DFT results

When Cu/Cu(100) at 300 K and 0.02 ML/s is calculated with PBE hop and exchange barriers with kinetic Monte Carlo, the fraction of atoms that exchange places with seed atoms is 0.0 %.